Computed values

Within DFT-r2SCAN, RuNi8 (I4/mmm) is found to have a total spin moment per formula unit of 7.77 μB. Within DFT-PBE, NaGdTiO4 (P4/nmm) is found to have a total spin moment per formula unit of 0.00 μB. Within r²SCAN+rVV10, AgMnVO4 (Pnma) is found to have a net magnetic moment of 0.00 μB per formula unit. NiIrGa (C2/m) was studied in DFT-r2SCAN, where its net magnetic moment per formula unit equals 0.59 μB. Co3SbTe2 (Cmcm) was studied in DFT-r2SCAN, where its magnetic moment per formula unit equals 4.03 μB. NiAs-type niobium monosulfide was studied in DFT-r2SCAN, where its magnetic moment equals 0.00 μB per formula unit. LiW2N4H3 (P3m1) was studied in vdW-DF3-opt2, where its net moment equals 0.00 μB/formula unit. CrIn12 (Im-3) was studied in PBEsol+SOC (remark: not the ground state), where its net moment equals 3.48 μB per formula unit. Within r²SCAN+U, PdTi11O24 (C222) is found to have a net magnetic moment of 0.00 μB/formula unit. Within DFT-r2SCAN, YAcO2Cl2 (Pmc2_1) is found to have a magnetic moment per formula unit of 0.00 μB. VTiSi (F-43m) was studied in DFT-r2SCAN (remark: another spin order may be lower), where its net magnetic moment equals 4.28 μB per formula unit. Within DFT-r2SCAN, PuPdPt2 (P4/mmm) is found to have a net magnetic moment per formula unit of 0.00 μB.